Calculated properties

Q: What does r2SCAN give for Y3MgO (Pm-3m)?
A: The product λ⟨ω²⟩ of EPC constant and mean square phonon frequency in r2SCAN, with any SOC correction is 125 meV² and the logarithmic moment ω_log of the Eliashberg spectral function at the r2SCAN level, after any spin-orbit correction is 19.3 meV.